Computed values

orthorhombic ordered Ba0.25Sr0.75O2 [Pmm2, #25], sheared by +3.38% between the [001] and [100] axes
functional: PBEsol
reflectance at 589 nm: 8.654 %
refractive index at 589 nm: 1.834
extinction coefficient at 589 nm: 0.000
refractive index at 193 nm: 2.178
extinction coefficient at 193 nm: 0.330

tetragonal CoTi3Cu4 [P4mm, #99]
functional: PBEsol
reflectance at 589 nm: 62.44 %
refractive index at 589 nm: 2.700
extinction coefficient at 589 nm: 3.882
refractive index at 193 nm: 1.060

Ag4ZnCdO8 [F-43m], on the lattice of Cu4ZnCdO8
functional: PBEsol
remark: doubtful: the cells may be in different spin or electronic states, so their differences needn't come from the stated change
reflectance at 589 nm: 37.53 %
refractive index at 589 nm: 2.859
extinction coefficient at 589 nm: 1.848
refractive index at 193 nm: 1.129
extinction coefficient at 193 nm: 0.727

Cu2HgSnS4 [I-4]
functional: PBEsol
reflectance at 589 nm: 30.57 %
refractive index at 589 nm: 3.005
extinction coefficient at 589 nm: 1.128
refractive index at 193 nm: 2.168
extinction coefficient at 193 nm: 1.838

tetragonal TiAuGeSi [P4/nmm, #129]
functional: r2SCAN
reflectance at 589 nm: 60.87 %
refractive index at 193 nm: 1.336
extinction coefficient at 193 nm: 2.365

cubic TaZrAl4 [F-43m, #216], fixed HfZrAl4 cell
functional: r2SCAN
reflectance at 589 nm: 52.76 %
refractive index at 589 nm: 3.888
extinction coefficient at 589 nm: 3.005
refractive index at 193 nm: 1.388
extinction coefficient at 193 nm: 2.586

Ti6Al2O [P-3m1], at 3 GPa
functional: WC
reflectance at 589 nm: 55.32 %
refractive index at 589 nm: 3.052
extinction coefficient at 589 nm: 3.302
refractive index at 193 nm: 1.559
extinction coefficient at 193 nm: 1.916